Simulation summary

Compound & Space group & Case & Theory & Remark & Result \\
\hline
SrLa$_{5}$In$_{3}$ & P$\bar{6}$2m, hexagonal & - & r2SCAN & - & shear modulus 20.7 GPa; Young's modulus 52.8 GPa; Poisson ratio 0.28; density 6.17 g/cm³; hydrostatic bulk modulus 39.2 GPa; universal anisotropy index 0.23 \\
I4/mmm Ca4Sb2O(001) on Fm-3m CaO(100) & - & - & r²SCAN+rVV10 & - & work of separation 0.804 J/m²; shortest distance across 2.37 Å; interface dipole 1.58 eV \\
LaMg$_{3}$As$_{3}$ & P6$_{3}$/mmc, hexagonal & - & r²SCAN + spin-orbit coupling & The undoped crystal's own electrons and holes change the coefficient by 10 μV/K or more up to 10¹⁸ per cm³ at 900 K, and the second set's often at heavier doping and lower temperature too. Those values hang on the gap, and on giving electrons and holes the same relaxation time. r2SCAN usually makes a gap too narrow. HSE06 gives these bands a gap of 1.20 eV & undoped conductivity over relaxation time (600 K) 0.00051 ×10¹⁸ per Ω m s; undoped conductivity over relaxation time (900 K) 0.025 ×10¹⁸ per Ω m s \\
Y$_{6}$O & Pnma, orthorhombic & - & r2SCAN & - & states at the Fermi level 0.74 per eV per atom \\
GaSe & P-6m2 & F on Se's site, site 2g at 0 0 0.35 & DD-RSH-CAM & - & transition level above valence band (+1/0) 0.98 eV; transition level below conduction band (+1/0) 1.23 eV; transition level above valence band (0/-1) 1.13 eV; transition level below conduction band (0/-1) 1.08 eV \\
Mn$_{3}$FeZn$_{2}$Al$_{2}$ & Fmmm, orthorhombic & - & PET-OMat-S (machine-learned potential) & - & transverse speed of sound in a polycrystal 3.270 km/s; elastic Debye temperature 458.1 K \\
Y$_{3}$HfP$_{4}$ & Cmmm, orthorhombic & - & r2SCAN & - & colour CIELAB (L*) 66; colour CIELAB (a*) -3; colour CIELAB (b*) -3; colour CIELAB (C*) 4 \\
Ca$_{2}$MgZn & P4/mmm, tetragonal & - & r2SCAN & - & reflectance (450 nm) 61 %; reflectance (550 nm) 57 %; reflectance (633 nm) 51 %; reflectance (650 nm) 52 % \\
LaNbS$_{4}$ & P2/c, monoclinic & - & OFR2 & - & volume 23 Å³/atom \\
zinc-blende GaP & F-43m & Cd on Ga's site & HSE06 & - & net spin moment (charge -1) 0 μB \\
ScAgSn & P-62m & - & r2SCAN & - & mean interband ε2 from 800 to 2500 nm 25 \\
Cs$_{3}$PaCl$_{7}$ & Cm, monoclinic & - & r²SCAN+rVV10 & - & magnetisation 0.028 T \\
Hf–Si–O glass (16.7 at.% Hf, 16.7 at.% Si and 66.7 at.% O) & - & titanium incorporated on the hafnium site & HSE06 & this method failed its lab check; a learned potential made the glass & standard deviation over sites of the transition level above valence band (+1/0) 0.11 eV; standard deviation over sites of the transition level above valence band (0/-1) 0.31 eV; standard deviation over sites of the transition level above valence band (-1/-2) 0.24 eV \\
RaTl$_{3}$ & P6$_{3}$/mmc, hexagonal & - & r2SCAN & - & nearest neighbours (Tl–Tl) 3.25 Å; nearest neighbours (Ra–Tl) 3.70 Å \\
LaPoF & P6$_{3}$/mmc, hexagonal & - & r²SCAN shifted to the HSE06 gap & - & calculated onset above band gap 0.08 eV; onset of direct absorption at 10 per μm 2.50 eV; direct absorption at 589 nm 3.3 per μm; efficiency of an ideal solar cell 0.5 μm thick by direct absorption 28.5 % \\
Cu$_{2}$MoO$_{4}$ & C2/c, monoclinic & temperature: 300 & Boltzmann equation in PET-MAD, on a structure that the potential relaxed and DFT didn't & - & mean lattice thermal conductivity at 300 K by the Boltzmann equation in a learned potential 2.86 W/(m K); lattice thermal conductivity in its best direction at 300 K by the Boltzmann equation in a learned potential 5.70 W/(m K); lattice thermal conductivity in its worst direction at 300 K by the Boltzmann equation in a learned potential 1.15 W/(m K); ratio of the best direction's lattice thermal conductivity to the worst's at 300 K by the Boltzmann equation in a learned potential 4.94; mean lattice thermal conductivity with one isotope of each element at 300 K by the Boltzmann equation in a learned potential 2.88 W/(m K); mean width of the phonons, as a share of their frequency, at 300 K by the Boltzmann equation in a learned potential 4.11 % \\
Pt$_{2}$IrSe$_{6}$ & C2/m, monoclinic & - & r²SCAN+rVV10 & - & formation energy -0.4 eV/atom \\
Sr$_{2}$PtCu$_{3}$Sb$_{4}$ & P$\bar{4}$m2, tetragonal & - & r2SCAN & - & reflectance (450 nm) 48 %; reflectance (550 nm) 36 %; reflectance (633 nm) 39 %; reflectance (650 nm) 39 % \\
Cu$_{16}$Zn$_{8}$TiSi$_{7}$Te$_{16}$S$_{16}$ & P2, monoclinic & - & r²SCAN with spin-orbit coupling & - & spin splitting at the valence edge in r2SCAN 41 meV; linear coefficient of the valence edge's spin splitting in r2SCAN 0.29 eV Å; share of Rashba's pattern in the valence edge's spins in r2SCAN 4 %; share of the valence edge's spins on one axis in r2SCAN 100 %; overall share of the valence edge's spins on one axis in r2SCAN 97 % \\
Sr$_{3}$RhTi$_{2}$O$_{9}$ & P$\bar{3}$m1, trigonal & - & r2SCAN & - & nearest neighbours (Ti–O) 1.94 Å; nearest neighbours (Rh–O) 1.97 Å; nearest neighbours (Sr–O) 2.76 Å \\
Mg$_{6}$AgZn$_{2}$ & P$\bar{3}$m1, trigonal & - & r2SCAN & - & field gradient Vzz (Ag) 1.17 ×10²¹ V/m²; field gradient's asymmetry (Ag) 0.00; field gradient Vzz (Zn) 0.10 ×10²¹ V/m²; field gradient's asymmetry (Zn) 0.00; quadrupole coupling size (Zn) 0.298 MHz; highest NQR line (Zn) 0.090 MHz \\
Ge$_{0.35}$Se$_{0.65}$ glass & - & - & r²SCAN with HSE06's shift & a learned potential made the glass & refractive index at 1550 nm 2.540 \\
copper gallium diselenide (103)/silver(III) oxide (010) interface & - & - & r²SCAN+rVV10 & - & work of separation 2.88 J/m²; shortest distance across 1.70 Å; interface dipole -0.52 eV \\
InB4NAs4 & R3m & - & B1WC & - & calculated band gap 1.1 eV \\